Q: What does r2SCAN+rVV10 give for Mg3CdS4 [Cmmm]?
A: The unit cell volume is 289.9 Å³ and the number of formula units Z is 2.

Q: What does DFT-PBEsol give for Ag2YGaSe4 [I-4]?
A: The unit cell volume is 426.6 Å³, the number of atoms in the cell is 16 and the volume per atom is 26.66 Å³.

Task: estimate the DFT-PBEsol result for ordered Cs0.5Rb0.5CaI3 [P4/mmm].
Answer: unit cell volume (10 atoms) 449.6 Å³

Task: estimate the DFT-r2SCAN result for LiCa6Nb16O32 [P2].
Answer: unit cell volume (55 atoms) 688.6 Å³ and volume per atom 12.52 Å³

Task: estimate the DFT-r2SCAN result for LuUCN [P4/mmm].
Answer: unit cell volume 57.88 Å³, number of atoms in the cell 4 and volume per atom 14.47 Å³

Q: What does CHGNet 0.3.0 (machine-learned potential) give for RbSmTe2 [R-3m]?
A: The unit cell volume (hexagonal axes, 12 atoms) is 478.1 Å³ and the volume per atom is 39.84 Å³.

Task: estimate the optPBE-vdW result for P2Te5 [Fdd2] (remark: doubtful: it relaxed to a cell whose proportions differ from the given one's by over 8%).
Answer: unit cell volume 2257 Å³ and number of atoms in the cell 56

Q: What does DFT-PBEsol give for ScTi3Zn4 [Im-3m]?
A: The unit cell volume is 249.6 Å³ and the number of atoms in the cell is 16.